Simulation summary

| Compound | Functional | Equilibrium interface separation d_eq [angstrom] |
|---|---|---|
| Al(111) on CaO(001) (rock salt structure) | r2SCAN+rVV10 | 2.48 |
| Ca(111)/AlN(11−20) | r2SCAN+rVV10 | 2.15 |
| Nb(110)/Si2N2O(110) | r2SCAN+rVV10 | 1.78 |
| Ru(0001)/brookite-structured TiO2(110) | r2SCAN+rVV10 | 1.90 |
| Bi(0001)/LiNbO3(11−20) | r2SCAN+rVV10 | 2.45 |
| Pt(001)/tetragonal zirconia-structured HfO2(101) | r2SCAN+rVV10 | 1.67 |
| Cu(111)/Li2O(110) | r2SCAN+rVV10 | 2.17 |
| W(110)/NaF(110) | r2SCAN+rVV10 | 2.36 |